Crystal	Method	E_ads(C) from RPBE [eV]
zinc-blende Ge₀.₅Si₀.₅(110) slab	RPBE	2.45